Simulation summary

At the r2SCAN level, triclinic NaTbSi2O6 (P-1) shows a second-order elastic constant C24 of 6.2 GPa, a second-order elastic constant C25 of -8.8 GPa, a second-order elastic constant C26 of -5.7 GPa, a second-order elastic constant C34 of -7.9 GPa, a second-order elastic constant C35 of 11.0 GPa and a second-order elastic constant C36 of 8.3 GPa.
According to r2SCAN, monoclinic Co7Sn8 (P2/m) has a second-order elastic constant C44 of 74.1 GPa, a second-order elastic constant C55 of 64.4 GPa, a second-order elastic constant C66 of 73.9 GPa, a second-order elastic constant C15 of 13.3 GPa, a second-order elastic constant C25 of -16.9 GPa and a second-order elastic constant C35 of 16.0 GPa.
According to r2SCAN, monoclinic CaCuF5 (C2/c) has a second-order elastic constant C11 of 167 GPa, a second-order elastic constant C12 of 15.9 GPa, a second-order elastic constant C13 of 57.9 GPa, a second-order elastic constant C22 of 133 GPa, a second-order elastic constant C23 of 49.5 GPa and a second-order elastic constant C33 of 123 GPa.
According to r2SCAN, monoclinic YNi3P2 (C2/m) has a second-order elastic constant C44 of 106 GPa, a second-order elastic constant C55 of 84.8 GPa, a second-order elastic constant C66 of 81.5 GPa, a second-order elastic constant C15 of 11.2 GPa, a second-order elastic constant C25 of -2.7 GPa and a second-order elastic constant C35 of -12.7 GPa.
At the r2SCAN level, orthorhombic CaZnGa2 (Cmcm) shows a second-order elastic constant C44 of 11.9 GPa, a second-order elastic constant C55 of 54.9 GPa and a second-order elastic constant C66 of 31.7 GPa.
According to r2SCAN, monoclinic Co6Al19 (C2/m) has a second-order elastic constant C11 of 246 GPa, a second-order elastic constant C12 of 90.9 GPa, a second-order elastic constant C13 of 70.0 GPa, a second-order elastic constant C22 of 213 GPa, a second-order elastic constant C23 of 60.5 GPa and a second-order elastic constant C33 of 265 GPa.
According to r2SCAN+rVV10, trigonal La2Ir (P-3m1) has a second-order elastic constant C11 of 73.6 GPa, a second-order elastic constant C12 of 29.3 GPa, a second-order elastic constant C13 of 15.1 GPa, a second-order elastic constant C33 of 24.1 GPa, a second-order elastic constant C44 of 5.5 GPa and a second-order elastic constant C14 of -3.6 GPa.
At the r2SCAN+rVV10 level, monoclinic Ba2AlBiAs (P21/m) shows a second-order elastic constant C46 of -1.8 GPa.
According to r2SCAN+rVV10, monoclinic Ba8As3P2 (P2/m) has a second-order elastic constant C46 of 6.6 GPa.
At the r2SCAN level, tetragonal SrScZn2 (P4/mmm) shows a second-order elastic constant C11 of 69.1 GPa, a second-order elastic constant C12 of 41.8 GPa, a second-order elastic constant C13 of 29.1 GPa, a second-order elastic constant C33 of 96.0 GPa, a second-order elastic constant C44 of 27.6 GPa and a second-order elastic constant C66 of 52.9 GPa.
At the r2SCAN level, orthorhombic Ba4Ga3Si (Pmm2) shows a second-order elastic constant C11 of 58.8 GPa, a second-order elastic constant C12 of 15.3 GPa, a second-order elastic constant C13 of 11.6 GPa, a second-order elastic constant C22 of 52.2 GPa, a second-order elastic constant C23 of 20.2 GPa and a second-order elastic constant C33 of 29.5 GPa.
At the r2SCAN level, orthorhombic CaYCuSi3 (Fmmm) shows a second-order elastic constant C44 of 57.1 GPa, a second-order elastic constant C55 of 78.3 GPa and a second-order elastic constant C66 of 58.7 GPa.
At the r2SCAN level, hexagonal Ba2Mg2CuP3 (P63/mmc) shows a second-order elastic constant C11 of 108 GPa, a second-order elastic constant C12 of 34.1 GPa, a second-order elastic constant C13 of 30.8 GPa, a second-order elastic constant C33 of 110 GPa and a second-order elastic constant C44 of 43.0 GPa.
According to r2SCAN, orthorhombic HfZrP (Pnma) has a second-order elastic constant C44 of 109 GPa, a second-order elastic constant C55 of 58.5 GPa and a second-order elastic constant C66 of 115 GPa.
At the r2SCAN level, orthorhombic Rh6Zn5In (Immm) shows a second-order elastic constant C11 of 317 GPa, a second-order elastic constant C12 of 154 GPa, a second-order elastic constant C13 of 101 GPa, a second-order elastic constant C22 of 266 GPa, a second-order elastic constant C23 of 154 GPa and a second-order elastic constant C33 of 315 GPa.
According to r2SCAN+rVV10, C6H4CrErNO6 (P212121) has a second-order elastic constant C44 of 15.2 GPa, a second-order elastic constant C55 of 11.9 GPa and a second-order elastic constant C66 of 17.2 GPa.
At the r2SCAN level, tetragonal V14MoRh (P4/mmm) shows a second-order elastic constant C11 of 307 GPa, a second-order elastic constant C12 of 138 GPa, a second-order elastic constant C13 of 141 GPa and a second-order elastic constant C33 of 297 GPa.
At the r2SCAN level, monoclinic MgSn(SO4)2 (C2/m) shows a second-order elastic constant C44 of 45.6 GPa, a second-order elastic constant C55 of 26.3 GPa, a second-order elastic constant C66 of 32.5 GPa, a second-order elastic constant C15 of -14.1 GPa, a second-order elastic constant C25 of -11.8 GPa and a second-order elastic constant C35 of -4.1 GPa.
At the r2SCAN level, triclinic BaCu2(AsO4)2 (P-1) shows a second-order elastic constant C45 of 5.1 GPa, a second-order elastic constant C46 of 4.3 GPa and a second-order elastic constant C56 of 1.2 GPa.
At the r2SCAN level, monoclinic La8PdZn2 (C2/m) shows a second-order elastic constant C46 of -0.4 GPa.
At the r2SCAN level, monoclinic La3Ga4Al2 (C2/m) shows a second-order elastic constant C11 of 134 GPa, a second-order elastic constant C12 of 36.3 GPa, a second-order elastic constant C13 of 29.1 GPa, a second-order elastic constant C22 of 161 GPa, a second-order elastic constant C23 of 35.9 GPa and a second-order elastic constant C33 of 145 GPa.
At the r2SCAN level, monoclinic Ba2In2Sn2As (C2/m) shows a second-order elastic constant C11 of 70.8 GPa, a second-order elastic constant C12 of 8.2 GPa, a second-order elastic constant C13 of 19.2 GPa, a second-order elastic constant C22 of 60.3 GPa, a second-order elastic constant C23 of 16.4 GPa and a second-order elastic constant C33 of 48.7 GPa.
At the r2SCAN level, orthorhombic Y3Rh2Si2 (Pbcm) shows a second-order elastic constant C11 of 129 GPa, a second-order elastic constant C12 of 67.7 GPa, a second-order elastic constant C13 of 80.5 GPa, a second-order elastic constant C22 of 161 GPa, a second-order elastic constant C23 of 82.6 GPa and a second-order elastic constant C33 of 176 GPa.
At the r2SCAN level, monoclinic CoMo2S4 (C2/c) shows a second-order elastic constant C46 of 20.9 GPa.